Calculated properties

We ran r²SCAN with HSE06 band edges on Pt3Ta on amorphous SiO2 (remark: a learned potential made the glass; doubtful) and found that its hole injection barrier is 4.46 eV. We ran r²SCAN+rVV10 on the rhombohedral PtTe(0001)/cubic BAs(111)B interface (remark: this method failed a lab check: work of separation) and found that its W_sep is 0.754 J/m2. We ran r2SCAN on Y2Ga5Al in I4/mmm and found that its interband ε_2 at 0.5 eV is 48, its interband ε_2 at 0.75 eV is 18, its interband ε_2 at 1 eV is 15, its interband ε_2 at 1.25 eV is 29, its interband ε_2 at 1.5 eV is 46 and its interband ε_2 at 2 eV is 35. When Cd2Sn2As3P in C2 is calculated with HSE06 + spin-orbit coupling, the Seebeck coefficient along the maximum-conductivity direction at zero doping and T = 300 K is -556 μV/K, the Seebeck coefficient along the maximum-conductivity direction at zero doping and T = 600 K is -311 μV/K, the Seebeck coefficient along the maximum-conductivity direction at zero doping and T = 900 K is -201 μV/K, the intrinsic thermopower along the second most conductive direction at room temperature is -700 μV/K, the intrinsic thermopower along the second most conductive direction at 600 K is -343 μV/K and the intrinsic thermopower along the second most conductive direction at 900 K is -220 μV/K. We ran r²SCAN+U+rVV10 on Ba2MnI6 in P2_1/c and found that its total magnetic moment per atom is 0.00 μB/atom. We ran r²SCAN+rVV10 shifted to the HSE06 gap on Fr2PdI2Cl4 in I4/mmm and found that its direct optical absorption onset E_onset at 10 μm⁻¹ is 1.90 eV and its theoretical maximum power conversion efficiency of a 0.5 μm thick solar cell from direct absorption is 22.2 %. We ran r²SCAN+rVV10 on Ba4N in P-1 and found that its calculated energy gap is 0.00 eV. When Cr3Al4 in I4/mmm is calculated with HSE06, the calculated energy gap is 0.00 eV.